Q: What does self-consistent phonons (a learned potential corrected by r2SCAN+U, on DFT's structure as the potential relaxed it when warm) give for VMnCuO4 in Cmcm (temperature: 300)?
A: The vibrational entropy at 300 K by SCPH in a potential corrected to r2SCAN+U is 158.9 J/(mol K), the temperature from which it is stable by SCPH in a potential corrected to r2SCAN+U is 0.0 K and the anharmonicity σ, without zero-point motion, at 300 K by SCPH in a potential corrected to r2SCAN+U is 0.26.

Q: What does r2SCAN, quasi-harmonic to first order, at constant pressure, with the electrons' part, if any give for ZnAg4 in I4/m?
A: The heat capacity at constant pressure at 300 K by r2SCAN is 129.0 J/(mol K).

Task: estimate the r2SCAN result for MnMoP in P2_1/m.
Answer: energy above hull 24 meV/atom, cohesive energy 4.57 eV/atom, states at Fermi level 0.57 per eV per atom, unenhanced Sommerfeld coefficient 4.05 mJ/(mol K²) and density 7.91 g/cm³

Task: estimate the r2SCAN result for PtRhGe in F-43m.
Answer: energy above hull 0.0 meV/atom, cohesive energy 5.51 eV/atom, states at Fermi level 0.35 per eV per atom, unenhanced Sommerfeld coefficient 2.46 mJ/(mol K²), density 12.93 g/cm³ and formation energy with spin-orbit coupling -0.484 eV/atom

Q: What does r2SCAN give for Sn2Mn3S2 in R-3m?
A: The energy above hull is 239 meV/atom, the cohesive energy is 3.58 eV/atom, the states at Fermi level is 0.45 per eV per atom, the unenhanced Sommerfeld coefficient is 7.35 mJ/(mol K²), the density is 5.70 g/cm³ and the formation energy with spin-orbit coupling is -0.414 eV/atom.

Task: estimate the r2SCAN+rVV10 result for ScTe3 in P2_1/m.
Answer: energy above hull 99 meV/atom, cohesive energy 3.73 eV/atom, states at Fermi level 0.29 per eV per atom, unenhanced Sommerfeld coefficient 2.76 mJ/(mol K²), density 5.94 g/cm³ and formation energy with spin-orbit coupling -0.803 eV/atom

Q: What does r2SCAN give for Ga2Sr2SiO7 in P2_1?
A: The vibrational entropy (50 K) is 18 J/(mol K), the vibrational entropy (100 K) is 67 J/(mol K), the vibrational entropy (200 K) is 164 J/(mol K), the vibrational entropy (298 K) is 245 J/(mol K), the vibrational entropy (600 K) is 419 J/(mol K) and the vibrational entropy (1000 K) is 563 J/(mol K).

Q: What does r2SCAN give for SnIn2Ni3 in P6/mmm?
A: The energy above hull is 21 meV/atom, the cohesive energy is 3.89 eV/atom, the states at Fermi level is 0.59 per eV per atom, the unenhanced Sommerfeld coefficient is 8.34 mJ/(mol K²), the density is 8.55 g/cm³ and the formation energy with spin-orbit coupling is -0.216 eV/atom.